First-principles data

Calculations on the zirconium niobium carbide Zr₆Nb₂C₇ (P4₃32) with DFT (r2SCAN) yield a unit cell volume of 804.6 Å³ and a number of formula units Z of 4.
With r2SCAN+rVV10, we obtain for Ba2CdSe3 (Pnma) a unit cell volume (24 atoms) of 746.6 Å³ and a volume per atom of 31.11 Å³.
Calculations on (S2Cl3)2(SO4) (C2) with PBE+D3 yield a unit cell volume (30 atoms) of 689.4 Å³.
Calculations on potassium chloride with DFT (PBE) yield a unit cell volume of 258.0 Å³ and a number of formula units Z of 4.